* GaAl5Sb3As3 (space group P3m1): DFT-r2SCAN volume of the unit cell (Z = 1) 313.0 Å³
* Mg$_{3}$WPd$_{12}$ (space group P4/mmm): MACE-MPA-0 (machine-learned potential) cell volume V 251.0 Å³, number of atoms in the cell 16, volume per atom 15.68 Å³
* TiCoSi (space group Pnma): MACE-MPA-0 (machine-learned potential) unit-cell volume 157.4 Å³, number of atoms in the cell 12, volume per atom 13.12 Å³
* In$_{2}$Al$_{5}$PAs$_{6}$ (space group Cm): DFT-r2SCAN volume of the unit cell 670.3 Å³, number of formula units Z 2
* Co5Pd2 (space group C2/m): MEAM (force field) unit cell volume 170.8 Å³, number of formula units Z 2
* RbCuPb$_{2}$Cl$_{6}$ (space group P4/mmm): DFT (LDA) volume of the unit cell 309.7 Å³, number of formula units Z 1
* NH$_{4}$Cl phase III: BEEF-vdW unit-cell volume (Z = 1) 61.62 Å³
* stannite Cu$_{2}$HgGeTe$_{4}$ (space group I-42m): r²SCAN+rVV10 cell volume V (Z = 2) 450.9 Å³, volume per atom 28.18 Å³
* Na$_{3}$CoF$_{6}$ (space group Fm-3m): DFT-PBEsol conventional cell volume (40 atoms) 530.6 Å³
* LuHfGe4 (space group Pm): DFT-PBEsol unit-cell volume 109.5 Å³, number of atoms in the cell 6
* NiGe$_{4}$ (space group Pmm2): DFT-r2SCAN unit cell volume (80 atoms) 1539 Å³
* SCl$_{4}$ (space group P3m1): rev-vdW-DF2 unit cell volume 192.5 Å³, number of atoms in the cell 5, volume per atom 38.51 Å³
* ZrSnS2Se2 (space group P3m1): PET-MAD-S 1.6+D3(BJ) (machine-learned potential) cell volume 145.9 Å³, number of atoms in the cell 6, volume per atom 24.31 Å³
* RbAmTe$_{2}$ (space group P6$_{3}$/mmc): r²SCAN+rVV10 cell volume 308.8 Å³, number of formula units Z 2
* BiTeCl (space group P6$_{3}$mc): r²SCAN+D3(BJ) unit cell volume (6 atoms) 198.8 Å³
* La2HfRh4Ge3 (space group P-4m2): BEEF-vdW conventional cell volume 197.2 Å³, number of atoms in the cell 10